Computed values

rhombohedral MoCrO3 in R3c was studied in r²SCAN+U, where its energy gain of the most stable spin configuration, collinear or otherwise, over ferromagnetic alignment equals 87 meV per magnetic atom. 1T-VCl2 was studied in r²SCAN+U+rVV10, where its energy gain of the most stable spin configuration, collinear or otherwise, over ferromagnetic alignment equals 33 meV per magnetic atom.